Calculated properties

Ag4BiSb (F-43m, cubic) was studied in DFT-r2SCAN, where its electric field gradient V_zz at Ag equals -10.5 ×10²¹ V/m², its η of the EFG at Ag equals 0.00, its electric field gradient V_zz at Bi equals 0.00 ×10²¹ V/m² and its electric field gradient V_zz at Sb equals 0.00 ×10²¹ V/m².